First-principles data

Within PBEsol+DMFT, V3SSe5 (Cm) (on the lattice of Mo3SSe5) is found to have an electronic heat capacity coefficient of 40.131 mJ/(mol K²).

Ba2Ti13O22 (Cmce) was studied in PBEsol+DMFT, where its electronic heat capacity coefficient equals 66.23 mJ/(mol K²).

HfTaNb intermetallic (I4mm) was studied in PBEsol+DMFT, where its electronic heat capacity coefficient equals 10.278 mJ/(mol K²).

Within PBEsol+DMFT, the strontium titanium antimonide SrTiSb2 (R-3m) is found to have an electronic heat capacity coefficient of 3.652 mJ/(mol K²).